{"formula": "orthorhombic MgCrVO4", "sg": "Imma, #74", "xc": "Boltzmann equation in the hybrid HSE06", "remark": "without scattering by spins", "max/min LTC anisotropy at room temperature (DFT-HSE06 + BTE)": 1.24, "LTC in the most thermally resistive direction at room temperature from the phonon Boltzmann equation at the HSE06 level [W/(m K)]": 29.11, "average κL at room temperature (HSE06, BTE) [W/(m K)]": 33.45, "HSE06 mean lattice thermal conductivity κ_lat at room temperature including boundary scattering in 50 nm grains [W/(m K)]": 11.8}
{"formula": "orthorhombic SnVO4", "sg": "Cmmm, #65", "xc": "Boltzmann equation in the hybrid HSE06", "remark": "without scattering by spins", "max/min LTC anisotropy at room temperature (DFT-HSE06 + BTE)": 1.86, "LTC in the most thermally resistive direction at room temperature from the phonon Boltzmann equation at the HSE06 level [W/(m K)]": 12.94, "orientation-averaged phonon thermal conductivity at room temperature calculated with the HSE06 hybrid functional [W/(m K)]": 18.5}